According to PBEsol+DMFT, Ti2WMoCo8 (P3m1) has an electronic heat capacity coefficient γ of 86.88 mJ/(mol K²).
According to r2SCAN, PtIrO4 (P2/m) has an energy above hull of 24 meV/atom, a cohesive energy of 4.79 eV/atom, a states at Fermi level of 0.25 per eV per atom, an unenhanced Sommerfeld coefficient of 3.54 mJ/(mol K²), a density of 11.65 g/cm³ and a formation energy with spin-orbit coupling of -0.794 eV/atom.
According to r2SCAN+rVV10, a-In0.83Si0.1W0.07O1.655 (remark: a learned potential made the glass) has a vibrational entropy at 300 K of 2.59 k_B per atom and a zero-point energy of 66.4 meV/atom.
According to PBEsol+DMFT, PdNi2In (I-4m2) has an electronic heat capacity coefficient γ of 16.688 mJ/(mol K²).
According to r2SCAN, CaLa2YCo (P4/mmm) has an energy above hull of 73 meV/atom, a cohesive energy of 3.73 eV/atom, a states at Fermi level of 1.24 per eV per atom, an unenhanced Sommerfeld coefficient of 14.65 mJ/(mol K²) and a density of 4.68 g/cm³.
At the r2SCAN level, epsilon-Cu3Sb (Pmmn) shows an isochoric heat capacity (50 K) of 44.0 J/(mol K), an isochoric heat capacity (100 K) of 77.2 J/(mol K), an isochoric heat capacity (200 K) of 93.2 J/(mol K), an isochoric heat capacity (298 K) of 96.8 J/(mol K), an isochoric heat capacity (600 K) of 99.2 J/(mol K) and an isochoric heat capacity (1000 K) of 99.6 J/(mol K). Experiment gives Cu3Sb (phase not stated) a heat capacity of 100 J/(mol K) (290 to 373 K, mean over 17-100 C).
At the PET-OMAD-S (machine-learned potential) level, K2HgSnTe4 (I-42m) shows a lowest optical phonon at the zone centre (negative if imaginary) of 27.39 cm⁻¹, a mean linear thermal expansion coefficient at 300 K of 26.61 10⁻⁶/K, a thermal expansion coefficient across the c axis at 300 K of 24.44 10⁻⁶/K, a thermal expansion coefficient along the c axis at 300 K of 30.96 10⁻⁶/K, a mean Grüneisen parameter at 300 K of 1.215 and a heat capacity at constant pressure at 300 K of 201.36 J/(mol K).
According to r2SCAN+rVV10, Ba6Sb2AsS (P2_1/c) has an energy above hull of 80 meV/atom, a cohesive energy of 3.95 eV/atom, a states at Fermi level of 0.35 per eV per atom, an unenhanced Sommerfeld coefficient of 8.2 mJ/(mol K²), a density of 4.66 g/cm³ and a formation energy with spin-orbit coupling of -1.439 eV/atom.